Simulation summary

Formula, Symmetry, Functional, Result
Ge2SiO6, Ibam, r2SCAN+rVV10, net magnetic moment 0.00 μB/formula unit
V2W3Sn, I4/mmm, r²SCAN, total spin moment per formula unit 0.00 μB
Co15Mn2Y2, "P63/mmc, no. 194", r²SCAN, magnetic moment 31.70 μB per formula unit
CaLaMgSbO6, Pc, r2SCANh, total spin moment 0.00 μB/formula unit
cubic YOF, "F-43m, no. 216", r2SCAN+D4, net magnetic moment 0.00 μB per formula unit
V2CAs, P63/mmc, GGA-PBE, net moment 0.00 μB/formula unit
Co3CuLiO8, "C2/m, no. 12", r2SCAN+U, total magnetic moment 1.00 μB per formula unit
AlSbTeS2, "Cmc21, no. 36", optB88-vdW, net magnetic moment per formula unit 0.00 μB
Nb4TaNi4Sb3O24, "P1, no. 1", r2SCAN+U, magnetic moment 0.00 μB per formula unit
MoAlSi, C2, r²SCAN, net magnetic moment 0.00 μB/formula unit
IrCuCa2O6, "P-1, no. 2", r2SCAN+U, magnetic moment 0.00 μB per formula unit
NiAs-type NiBi, P63/mmc, GGA-PBEsol, total spin moment per formula unit 0.00 μB
CuBa3KTe4, "R3m, no. 160", r²SCAN, magnetic moment per formula unit 0.00 μB
Ta3CoB3, Cmcm, r²SCAN, total spin moment 0.00 μB/formula unit
Co5Si2B, "I4/mcm, no. 140", GGA-PBE, total magnetic moment per formula unit 3.58 μB
RaCO3, "R3m, no. 160", r²SCAN, total magnetic moment 0.00 μB per formula unit